Task: estimate the RPBE result for the (112) surface of MoB (I41/amd) (slab: large).
Answer: RPBE ΔE_ads(*F) -0.52 eV